With DFT-PBEsol, we obtain for SSe2TeZn4 (Cm, #8) an atomic volume of 22.8 Å3/atom.

With DFT-r2SCAN, we obtain for Pb2Sn2HgS5 (Cm) (+1.5% biaxial strain in the (010) plane) a strain-induced change in total energy of 3.127 meV atom⁻¹ and an average of the two in-plane principal stresses (tension taken as positive) of 1.244 GPa.

With DD-RSH-CAM, we obtain for MgBe3O4 (Pmn21) a calculated band gap Eg of 9.86 eV.

Calculations on Cs3RbAu2P2 (Pm) with optB88-vdW yield an atomic volume of 33.3 Å3/atom.

With r2SCAN+U and HSE06, we obtain for Cr2(PO4)Br (P21/c) an electronic contribution to the dielectric constant of 3.42, a phonon contribution to the static permittivity of 6.54, a real part of the refractive index of 1.85, a n_max − n_min of 0.088, a sub-gap reflectivity R of 0.089 and an αe of 12.4 Å³ per formula unit.

Calculations on Ba3Ca2Mg3 (Immm, #71) with DFT-r2SCAN yield a magnetisation μ0M of 0.003 T and a spin polarisation P(EF) of 23 %.

Calculations on Co_{Pd} in AgPdSc (I4mm, #107) (1 in 9) with DFT (LDA) (remark: doubtful: it includes the strain energy of another functional's geometry) yield a substitutional energy of 1.98 eV.

With r2SCAN with HSE06 band edges, we obtain for V_{F} in AlBa3F9 (Pnma, #62) (site 4c at 0.36 0.25 0.65) an emission linewidth at 300 K for hole capture by the 0 charge state of 0.64 eV.

With DFT-r2SCAN, we obtain for InZr (P4/mmm, #123) a plasma frequency of 5.05 eV, an rms electron group velocity at EF of 6.11 ×10⁵ m/s, a ρλ of 12.2 ×10⁻¹⁶ Ω m², a minimum plasma frequency of 4.15 eV, a ħω_p (max) of 5.44 eV and a figure of merit ρλ along the optimal transport axis of 10.7 ×10⁻¹⁶ Ω m².

Calculations on Ag2PRbSe4 (I222, #23) with r2SCAN+rVV10 yield an energy spacing of the two uppermost valence bands of 1.06 eV.

Calculations on Ti2Te3 (R-3) with r2SCAN+rVV10 yield a bulk elastic modulus of 52 GPa.

Calculations on AuBiCa (F-43m, #216) with r2SCAN with spin–orbit coupling (remark: The undoped crystal's own electrons and holes change the coefficient by 10 μV/K or more up to 10²⁰ per cm³ at 300 K, up to 10²⁰ at 600 K and up to 10²⁰ at 900 K, and the second set's often at heavier doping and lower temperature too. Those values, of which some even have their sign reversed, hang on the overlap, and on giving electrons and holes the same relaxation time. r2SCAN can close a real gap. HSE06 gives these bands no gap) yield an intrinsic σ/τ at 300 K of 67 ×10¹⁸ per Ω m s, an intrinsic σ/τ at 600 K of 67 ×10¹⁸ per Ω m s and an intrinsic σ/τ at 900 K of 69 ×10¹⁸ per Ω m s.